Simulation summary

According to DFT (r2SCAN), Ba2PtIn2 (C2/m) has a λ<sub>dip</sub> (reflectance) of 430 nm and a dip reflectivity R<sub>dip</sub> of 40 %. At the HISS level, a (11-20) slab of HgZn<sub>3</sub>Se<sub>4</sub> (P3m1) (4.1 Å thick layer) shows a surface electron affinity (EA) of 3.27 eV. At the Stillinger-Weber (force field) level, HgZnSTe (R3m) shows a bulk modulus B of 69 GPa. At the DFT (r2SCAN) level, hexagonal SrNiO3 (P63/mmc) (at 9 GPa) shows an electron effective mass of 1.23 m_0. At the DFT (r2SCAN) level, BaAl<sub>4</sub>S<sub>7</sub> (Pmn2<sub>1</sub>) (for T = 300 K) shows a phononic part of the thermal conductivity for heat flow along the crystallographic a axis of 0.74 W/mK, a lattice thermal conductivity κ<sub>l</sub> in the b direction of 1.2 W/mK and a κ<sub>ph</sub> ∥ c of 1.4 W/mK. According to DFT (r2SCAN), ZrGeO4 (I41/a) has a static dielectric constant of 17.1. According to DFT (r2SCAN), CuZnS<sub>2</sub>O<sub>8</sub> (C2/m) ((001)-plane biaxial strain: +1.5%) has an atomic volume of 11.3 Å3/atom. According to DFT (r2SCAN), Y<sub>2</sub>Cu<sub>2</sub>Zn (P4/mbm) has a CIELAB lightness of 77, a CIE a* of 7, a b* of 9 and a chroma C* of 11. According to r²SCAN + SOC, electrons in vysotskite (palladium monosulfide) (remark: The undoped crystal's own electrons and holes change the coefficient by 10 μV/K or more up to 10¹⁸ per cm³ at 300 K, up to 10¹⁹ at 600 K and up to 10²⁰ at 900 K, and the second set's often at heavier doping and lower temperature too. Those values hang on the gap, and on giving electrons and holes the same relaxation time. r2SCAN usually makes a gap too narrow. HSE06 gives these bands a gap of 0.87 eV) has a Seebeck coefficient S at T = 900 K and doping concentration 1e+18 cm⁻³ of -103 μV/K, a Seebeck coefficient S at T = 900 K and doping concentration 1e+19 cm⁻³ of -107 μV/K and a Seebeck coefficient S at T = 900 K and doping concentration 1e+20 cm⁻³ of -123 μV/K. At the DFT (r2SCAN) level, Cu<sub>i</sub> diffusion in zinc-blende gallium monoarsenide (1+ charge state) shows an activation energy for 3D migration of 0.22 eV. At the r²SCAN+U level, a (010) slab of GaV<sub>3</sub>O<sub>8</sub> (Cm) (outermost layer GaV<sub>3</sub>O<sub>8</sub>, subsurface GaV<sub>3</sub>O<sub>8</sub>) shows a sphere-integrated magnetic moment of the topmost vanadium atoms of 0.75 Bohr magnetons. At the r²SCAN+rVV10 with HSE06 band edges level, rock-salt MgO(100) with an orthorhombic RbO(001) overlayer shows a VBO (film relative to the substrate) of 4.49 eV and a CBO (film relative to the substrate) of 1.29 eV. According to DFT (r2SCAN), Ca<sub>2</sub>LaZn<sub>2</sub>Ga<sub>2</sub> (R-3m) has a bulk modulus B of 30 GPa. According to MS2, NaAu<sub>3</sub>TiTe<sub>4</sub> (P-43m) has a formation energy from the elements of -0.41 eV/atom. At the r²SCAN + SOC level, holes in ZnP (Pbca) (remark: The undoped crystal's own electrons and holes change the coefficient by 10 μV/K or more up to 10¹⁸ per cm³ at 900 K, and the second set's often at heavier doping and lower temperature too. Those values hang on the gap, and on giving electrons and holes the same relaxation time. r2SCAN usually makes a gap too narrow. HSE06 gives these bands a gap of 1.41 eV) shows a max. power factor/τ (T = 300 K) of 6.9 ×10¹⁰ W/(m K² s), a max. power factor/τ (T = 600 K) of 17 ×10¹⁰ W/(m K² s) and a max. power factor/τ (T = 900 K) of 30 ×10¹⁰ W/(m K² s). At the DFT-PBEsol level, CdRh2Al (Fm-3m) shows a formation energy from the elements of -0.53 eV/atom. According to r²SCAN+D3(BJ), the (100) surface of CuNb2O6 (P-1) (3.6 Å film) (remark: not the ground state) has a surface electron affinity (EA) of 5.33 eV. According to DFT (r2SCAN), CrNi<sub>5</sub> (Cmmm) has an atomic volume of 10.8 Å3/atom. At the DFT (r2SCAN) level, SmMgTl (P-62m) shows an imaginary part of the interband dielectric function at 3 eV of 13 and an imaginary part of the interband dielectric function at 5 eV of 7.4. According to DFT (r2SCAN), Au<sub>5</sub>Al<sub>6</sub>O<sub>12</sub> (P2/m) has a magnetization M of 0.00 μ_B/atom. At the DFT (r2SCAN) level, La<sub>8</sub>As<sub>4</sub>PS<sub>3</sub> (R-3m) shows an a-axis resistivity at 300 K of 22 uOhm cm and a ρ (I ∥ c) at 300 K of 21 uOhm cm. According to DD-RSH-CAM, Mg<sub>2</sub>Ge<sub>2</sub>AsP<sub>3</sub> (C2) has a calculated band-gap energy of 2.10 eV. At the r²SCAN+rVV10 with HSE06 band edges level, hexagonal MoTe<sub>2</sub>(0001) with a rhombohedral RbErS<sub>2</sub>(10-11) overlayer, fit 2 (remark: 4f levels left out) shows a VBO (film relative to the substrate) of -0.444 eV and a CBO (film relative to the substrate) of 1.51 eV. According to DFT (r2SCAN), Mg<sub>2</sub>Ag<sub>2</sub>Zn<sub>5</sub>Al (P4/mbm) has a formation energy from the elements of -0.01 eV/atom.